| Crystal | Space group | Functional | Remark | Result |
|---|---|---|---|---|
| SrCaN4 | C2, No. 5 | r²SCAN | - | volume of the unit cell 168.3 Å³; number of formula units Z 2; volume per atom 14.03 Å³ |
| Pb4Ga4GeS12 | P-421c, No. 114 | r²SCAN | - | volume of the unit cell (42 atoms) 1014 Å³ |
| Ti4Cr | I4/m, No. 87 | HSE12s | - | volume of the unit cell 161.0 Å³; number of formula units Z 2 |
| powellite (CaMoO4) | - | PBEsol | - | volume of the unit cell (24 atoms) 305.5 Å³ |
| ordered Mg0.5Zn0.5S | I-42d, No. 122 | r²SCAN+D4 | - | volume of the unit cell (16 atoms) 334.1 Å³; volume per atom 20.88 Å³ |
| TiPt2Se6 | C2/m, No. 12 | rev-vdW-DF2 | - | volume of the unit cell (Z = 2) 404.9 Å³; volume per atom 22.50 Å³ |
| double perovskite Sr2ScTaO6 | P21/c, No. 14 | r²SCAN | - | volume of the unit cell 262.0 Å³; number of atoms in the cell 20 |
| IrSn2 | Fm-3m | MACE-MPA-0 (machine-learned potential) | - | volume of the unit cell 261.8 Å³; number of formula units Z 4; volume per atom 21.81 Å³ |
| In2Ga5N2Sb5 | Cm, No. 8 | PET-OMAD-S (machine-learned potential) | doubtful: it relaxed to a cell whose proportions differ from the given one's by over 8% | volume of the unit cell 601.7 Å³; number of atoms in the cell 28 |
| Ba2Pd3Ga | Pmm2, No. 25 | MACE-MPA-0 (machine-learned potential) | - | volume of the unit cell 163.6 Å³; number of atoms in the cell 6 |
| SrCuZn2 | Cmcm, No. 63 | r²SCAN | - | volume of the unit cell 331.2 Å³; number of formula units Z 4 |
| PbZrO4 | P2/c, No. 13 | r²SCAN | - | volume of the unit cell 157.7 Å³; number of formula units Z 2; volume per atom 13.14 Å³ |
| CaB3O3(OH)5·4H2O | P21/c | LDA | - | volume of the unit cell 867.7 Å³; number of atoms in the cell 116; volume per atom 7.480 Å³ |
| SiSn | Cm, No. 8 | r²SCAN | - | volume of the unit cell 705.7 Å³; number of formula units Z 12; volume per atom 29.41 Å³ |
| Ca2ZnF6 | P-3m1, No. 164 | HSE06 | - | volume of the unit cell 107.6 Å³; number of formula units Z 1; volume per atom 11.95 Å³ |
| K3B5O8(OH)2 | Fdd2 | r²SCAN | - | volume of the unit cell (Z = 8) 2030 Å³ |
| zinc-blende AlP | - | r²SCAN | - | volume of the unit cell 163.9 Å³; number of atoms in the cell 8 |
| Al2B3N5 | I-4m2, No. 119 | r²SCAN | - | volume of the unit cell 151.2 Å³; number of formula units Z 2; volume per atom 7.561 Å³ |
| RbMnCrF6 | Imma, No. 74 | PBE | - | volume of the unit cell 592.2 Å³; number of atoms in the cell 36 |
| Pb3Sn2SeTe4 | I4/mmm, No. 139 | optB88-vdW | - | volume of the unit cell 689.5 Å³; number of formula units Z 2 |
| MnRu3Sn8 | P422, No. 89 | MACE-MPA-0 (machine-learned potential) | - | volume of the unit cell 240.7 Å³; number of formula units Z 1; volume per atom 20.06 Å³ |
| Sn2HfS4Se2 | C2/m, No. 12 | r²SCAN+D3(BJ) | - | volume of the unit cell (18 atoms) 435.9 Å³ |
| B2 LuMg | - | LDA | - | volume of the unit cell (2 atoms) 47.25 Å³; volume per atom 23.62 Å³ |
| RbYS2 | R3m, No. 160 | HSE06 | - | volume of the unit cell (hexagonal axes, 12 atoms) 329.9 Å³ |
| MgZnAs2 | Pca21 | r²SCAN+rVV10 | - | volume of the unit cell 330.6 Å³; number of formula units Z 4; volume per atom 20.66 Å³ |
| TiNi6Al | Pmm2 | vdW-DF-C09 | - | volume of the unit cell 89.74 Å³; number of formula units Z 1 |
| β-FeB | Pnma | MS2 | - | volume of the unit cell (Z = 4) 63.36 Å³ |
| HfNb2N3 | P-3m1, No. 164 | PBEsol | - | volume of the unit cell 64.63 Å³; number of atoms in the cell 6 |
| KUCuTe3 | Cmcm, No. 63 | MACE-MPA-0 (machine-learned potential) | - | volume of the unit cell (Z = 4) 786.8 Å³ |
| VFe3O6 | R3 | r²SCAN | not the ground state; doubtful | volume of the unit cell (hexagonal axes, 30 atoms) 301.8 Å³ |
| SrPb2C3O9 | C2, No. 5 | r²SCAN | - | volume of the unit cell (Z = 2) 428.6 Å³ |
| Rb4ZnCdGeSn | Cm, No. 8 | r²SCAN | - | volume of the unit cell 615.7 Å³; number of formula units Z 2 |